- CoGa3Nd [Pm-3m, cubic]: DFT (PBE) volume of the conventional unit cell (15 atoms) 268.2 Å³, volume per atom 17.88 Å³
- C5Nb3Ta2 [Immm, orthorhombic]: MACE-MPA-0 (machine-learned potential) volume of the conventional unit cell 226.7 Å³, number of formula units Z 2